DFT results

We ran r²SCAN on hexagonal Al$_9$BaFe$_2$(10-10) (P6/mmm) (terminated by a half layer of BaAl over 2 Al) and found that its outward displacement of the outermost Ba atoms relative to the slab centre is -0.28 Å and its outward displacement of the outermost Al atoms relative to the slab centre is 0.15 Å.